Cu1 Si1 Zn1 [#216], on the lattice of AuCuSi by DFT-PBEsol → electron-phonon coupling constant λ 0.414, electrons' mean free path at 300 K 11.82 nm
Ag3 Al1 Sr2 [#8], on the lattice of Sr2Zn3Al by DFT-PBEsol → electron-phonon coupling constant λ 0.319, electrons' mean free path at 300 K 6.247 nm
HfTi3C4 [Cmmm], on the lattice of NbTi3C4 by DFT-r2SCAN → electron-phonon coupling constant λ 0.196, electrons' mean free path at 300 K 23.60 nm
Mo1 Ta1 W2 [#6] by DFT-r2SCAN → electron-phonon coupling constant λ 0.172, electrons' mean free path at 300 K 26.34 nm
YAuAg [Cmcm] by DFT-r2SCAN → electron-phonon coupling constant λ 0.382, electrons' mean free path at 300 K 7.690 nm
Ag4 In1 Sr1 [#216], on the lattice of SrPt4In by DFT-PBEsol → electron-phonon coupling constant λ 0.340, electrons' mean free path at 300 K 8.358 nm